{"compound": "UP2S7(111) surface", "space_group": "Fddd", "system": "top layer 2 S, then S, from the bulk band edges", "method": "r2SCAN+rVV10", "surface ionization energy [eV]": 6.12}
{"compound": "Ge5Si11(001) surface", "space_group": "Cm", "system": "top layer half a plane of Ge, then Si, from the bulk band edges", "method": "HSE06", "surface ionization energy [eV]": 5.05}
{"compound": "cubic gallium antimonide(110) surface", "method": "r2SCAN+rVV10", "surface ionization energy [eV]": 4.68, "experiment": "surface ionisation energy = 4.76 eV (single crystal, (110) face, photoelectric threshold)"}
{"compound": "yttrium orthovanadate (YVO4)", "space_group": "Cmcm", "system": "(112)-oriented surface, top layer O, then O, from the bulk band edges", "method": "r2SCAN", "surface ionization energy [eV]": 7.88}
{"compound": "Ba2InGaO5", "space_group": "Imma", "system": "(011) surface, ending in half a plane of In over O, from the bulk band edges", "method": "r2SCAN", "surface ionization energy [eV]": 3.90}
{"compound": "CdSiSb2", "space_group": "I-42d", "system": "(110) surface, 9.0 Å film", "method": "WC", "surface ionization energy [eV]": 4.62}
{"compound": "lanthanum arsenate (LaAsO4)", "space_group": "I41/a", "system": "(112)-oriented surface, top layer O, then O, O and O, from the bulk band edges", "method": "HSE06", "surface ionization energy [eV]": 8.28}
{"compound": "Sn2Nb2O7(010) surface", "space_group": "C2/m", "method": "r2SCAN", "surface ionization energy [eV]": 5.42}
{"compound": "CaZrSi2O7(001) surface", "space_group": "C2", "system": "top layer half a plane of O, then Si, from the bulk band edges", "method": "r2SCAN", "surface ionization energy [eV]": 10.42}
{"compound": "La6RhGe2S14(001) surface", "space_group": "P1", "system": "top layer S, then S and La, from the bulk band edges", "method": "r2SCAN", "surface ionization energy [eV]": 4.98}
{"compound": "Ge6SnSe8", "space_group": "R-3", "system": "freestanding sheet, 1 monolayer", "method": "HISS", "surface ionization energy [eV]": 6.06}
{"compound": "HgZn2Se2Te(11-20) surface", "space_group": "P3m1", "system": "slab thickness = 6.3 Å", "method": "BLYP+D3", "surface ionization energy [eV]": 5.23}